* layered LiRhO2 [R-3m]: HSE06@PBE calculated lowest direct band-gap energy E_dir 3.341 eV
* monoclinic SnGe3Si12 [Cm], (100) in-plane biaxial strain of +2.4%, no out-of-plane cell relaxation: HSE06@PBE calculated lowest direct band-gap energy E_dir 1.044 eV
* In3Al2NAs4 [R3m], (010) surface, 8.1 Å film: PBEsol calculated lowest direct band-gap energy E_dir 0.774 eV
* rutile MgF2 [P42/mnm], at 4 GPa: PBE+D3(BJ) calculated lowest direct band-gap energy E_dir 7.277 eV; vs experimental value: MgF2 (P42/mnm) at ambient pressure: optical gap 11.8 eV (single crystal, approximate one-photon absorption edge)